Simulation summary

Within HSE06+D3(BJ), Mo$_{2}$W$_{2}$SeS$_{7}$ [P1] is found to have a bulk modulus of 75 GPa.
Within r²SCAN, Li4Ba3As4 [Immm] is found to have a bulk modulus of 39 GPa.
Within r²SCAN, Ru$_{6}$Sc$_{2}$BC [Fm$\bar{3}$m] is found to have a bulk modulus of 236 GPa.
double perovskite IrCaBa$_{2}$O$_{6}$ was studied in r²SCAN, where its bulk modulus equals 122 GPa.